Computed values

| Formula | Space group | System | Theory | Remark | Result |
|---|---|---|---|---|---|
| tetragonal Bi3Sr5F | I4/mcm, #140 | - | HSE06+SOC | - | electrical conductivity per relaxation time σ/τ of the undoped material at 300 K 0.30 ×10¹⁸ per Ω m s; electrical conductivity per relaxation time σ/τ of the undoped material at 600 K 0.89 ×10¹⁸ per Ω m s; electrical conductivity per relaxation time σ/τ of the undoped material at 900 K 1.8 ×10¹⁸ per Ω m s |
| rhombohedral Ni4MgO8 | R-3m, #166 | selenium dopant on an oxygen site (3-fold site), 1 in 16 | r²SCAN | not the ground state | lattice constant a 5.734 angstrom; lattice parameter c 14.48 angstrom; avg. dopant–NN distance (3 neighbors) 2.296 angstrom; volume change per atom 2.375 % |
| hexagonal Ag2RhCa6 | P-62m, #189 | - | r²SCAN | - | unscreened free-carrier plasma energy ħω_p 2.71 eV; lowest of the three principal unscreened plasma energies 2.66 eV; lowest volume plasmon energy Ep 9.54 eV; localised surface plasmon Q factor (−ε1/ε2) for 633 nm light 0.75; solar absorptivity of the opaque material 35 %; daylight transmission at 10 nm thickness 43 % |
| tetragonal PtZn2SrGe | I4mm, #107 | - | HSE06 | - | volume 20.2 A^3/atom |
| rhombohedral Sn2TiS3Se3 | R3, #146 | -1% uniaxial strain along [11-20] | HSE06+D3 | - | avg. transverse strain εT 0.238 % |
| tetragonal Al4Ti2Ta | I4/mmm, #139 | - | PET-OMAD-S (machine-learned potential) | - | minimum optical phonon frequency ω_min at the Γ point (imaginary modes negative) 103.1 1/cm |
| tetragonal AlAu6Pd | I4/mmm, #139 | - | PET-OMat-S (machine-learned potential) | - | C44 16.65 GPa; ν (Hill average) 0.443; longitudinal wave velocity of the polycrystalline aggregate 3.108 km s⁻¹; polycrystalline transverse sound velocity 0.993 km s⁻¹; θD from the mean sound velocity 130.6 K |
| elemental silicon (Si) | - | complex of a substitutional gallium dopant and a substitutional selenium dopant | HSE06 | - | complex binding energy (EF at the VBM, positive = bound) 1.43 eV; complex binding energy (EF at midgap, positive = bound) 1.40 eV; complex binding energy (EF at the CBM, positive = bound) 0.77 eV; complex binding energy (neutral defects, positive = bound) 1.91 eV |
| monoclinic SnGeS3 | P21/c, #14 | - | DD-RSH-CAM with spin-orbit coupling | - | theoretical DD-RSH-CAM direct–fundamental gap difference Eg,dir − Eg 0.13 eV |
| monoclinic C6O11S | Pc, #7 | - | r2SCAN+rVV10 | - | modulus of rigidity (G) 4 GPa; Young's modulus 10 GPa |
| tetragonal indium(III) antimonide (InSb) | P42/mnm, #136 | - | r2SCAN+rVV10 | - | electric field gradient Vzz at In 4.20 ×10²¹ V/m²; In-site field-gradient asymmetry parameter 0.01; In quadrupolar coupling magnitude 78.4 MHz; highest nuclear quadrupole resonance frequency of indium 13.1 MHz; electric field gradient Vzz at Sb 0.59 ×10²¹ V/m²; Sb-site field-gradient asymmetry parameter 0.14 |
| tetragonal Cu3RuLa4 | P4/mmm, #123 | - | r²SCAN | - | imaginary dielectric function ε2 (interband only) at 0.5 eV 80; imaginary dielectric function ε2 (interband only) at 0.75 eV 56; imaginary dielectric function ε2 (interband only) at 1 eV 28; imaginary dielectric function ε2 (interband only) at 1.25 eV 16; imaginary dielectric function ε2 (interband only) at 1.5 eV 14; imaginary dielectric function ε2 (interband only) at 2 eV 19 |